DFT results

We ran PET-OMat-S+D3(BJ) (machine-learned potential) on tetragonal AlGa₂Ag₃Se₆ [I-4] and found that its unit cell volume is 1178 Å³, its number of atoms in the cell is 48 and its volume per atom is 24.54 Å³. When tetragonal CdBr₂ [I-42d] is calculated with GAM, the cell volume V (12 atoms) is 453.1 Å³ and the volume per atom is 37.76 Å³.